* Cd4KP3 (space group No. 166): DFT-r2SCAN ΔHf -0.31 eV atom⁻¹